tetragonal LiSrP (#129) by LDA => conventional cell volume 123.7 Å³, number of atoms in the cell 6, volume per atom 20.61 Å³
tetragonal ordered Cd0.25Zn0.75Pt (#139) by MACE-MPA-0 (machine-learned potential) => conventional cell volume (16 atoms) 245.4 Å³, volume per atom 15.34 Å³
monoclinic TlInSe (#12) by PBEsol => conventional cell volume 343.4 Å³, number of formula units Z 4, volume per atom 28.62 Å³
orthorhombic Sc3IrO7 (#20) by r²SCAN => unit cell volume 495.0 Å³, number of formula units Z 4
trigonal Ti5ZrN6 (#164) by PET-OMat-S (machine-learned potential) => cell volume 120.4 Å³, number of formula units Z 1
ZrSe2 (P42/nmc) by vdW-DF-cx => cell volume V (Z = 2) 143.2 Å³
trigonal Hf2NH (#156) by r²SCAN => conventional cell volume (4 atoms) 47.48 Å³
fluorite HfO2 by r2SCAN+SOC => conventional cell volume (Z = 4) 127.5 Å³, volume per atom 10.62 Å³